Calculated properties

monoclinic Na<sub>2</sub>Cl<sub>3</sub>F<sub>6</sub> [C2/c] was studied in r2SCAN, where its energy above hull (E<sub>hull</sub>) equals 40 meV atom⁻¹, its cohesive energy per atom equals 2.44 eV/atom and its mass per unit volume equals 2.28 g/cc.
Within BEEF-vdW, monoclinic ordered Nb<sub>0.3</sub>Ta<sub>0.7</sub> [C2/m] is found to have a near-Fermi-level density of states (DOS, window half-width ≈ 0.2 eV) of 1.441 states/eV per atom.